With PBEsol+SOC, we obtain for ScCu2O4 (#88) a mean density of states in a window of roughly ±0.4 eV centred on EF of 0.417 states/eV per atom, a maximum atom-resolved spin moment of 0.208 μB and a maximum absolute m_orb over all atomic sites of 0.008 μB. Calculations on MnB4 (#58) with r²SCAN yield a magnetization M of 0.0 μ_B/atom. With r²SCAN, we obtain for Sr2ZrIrO6 (#225) an average spin moment per Ir atom including induced moments of 0.99 μB. With r²SCAN, we obtain for amorphous Si91B9 oxynitride with 24% N (remark: a learned potential made the glass) a static relative permittivity of 4.730. With r2SCAN+rVV10, we obtain for Cd4Te3Se (Pmm2) a shear modulus of 13.8 GPa, a modulus of elasticity of 37.5 GPa, a Poisson ratio of 0.36, a crystal density of 5.74 g/cm³, a B of 44.9 GPa and an elastic anisotropy index Aᵁ of 1.1. Calculations on Sr2PtIn2 (#12) with r²SCAN yield an abs. cross section per particle volume (small sphere in water, 400–700 nm) of 28 μm²/μm³ and an abs. cross section per particle volume (small sphere in water, 700–1350 nm) of 7.0 μm²/μm³. Calculations on Y2Cu3Zn2 (#12) with r²SCAN yield a spectral width of the indefinite-permittivity range of 0.00 eV and a mean imaginary part of the interband dielectric function from 800 to 2500 nm of 43. Calculations on Tl2SrNpF8 (Pmmm) with r2SCAN+U yield a magnetization M of 0.2 μ_B/atom. Calculations on AuSn2GeTe4 (#10) with r2SCAN+rVV10 yield a reflectance (λ = 450 nm) of 72 %, a reflectance (λ = 550 nm) of 69 %, a reflectance (λ = 633 nm) of 68 % and a reflectance (λ = 650 nm) of 68 %. With r²SCAN, we obtain for M-ErTaO4 a dNN(Ta–O) of 1.86 Å and a dNN(Er–O) of 2.27 Å. Calculations on Ru4Al7Sb (P1) (middle pair) with GGA-PBEsol yield a calculated HOMO-LUMO gap of 0.000 eV. With r²SCAN, we obtain for NbCu3Zn2 (P4/mmm) an EFG Vzz (Nb) of 3.60 ×10²¹ V/m², an asymmetry parameter η of the Nb EFG tensor of 0.00, a Nb quadrupolar coupling magnitude of 27.9 MHz, a highest pure quadrupole resonance frequency of niobium of 4.64 MHz, an EFG Vzz (Zn) of -0.40 ×10²¹ V/m² and an asymmetry parameter η of the Zn EFG tensor of 0.00.